PBEsol+D3(BJ) gives trigonal In6P2AsSb3 (space group #156) a volume of the conventional unit cell (Z = 1) of 358.6 Å³.
DFT (r2SCAN) predicts that orthorhombic SrEr2S4 (strontium erbium sulfide) (space group #62) has a cell volume of 672.6 Å³ and a number of formula units Z of 4.